the CaI2/ZrSe2 vdW heterojunction was studied in r²SCAN+rVV10 with HSE06 band edges, where its conduction-band edge of the top layer above that of the bottom layer equals 2.45 eV.